DFT results

tetragonal AuInS2 [I-42m, #121] was studied in r2SCAN+rVV10, where its ΔE(VB1–VB2) equals 0.44 eV.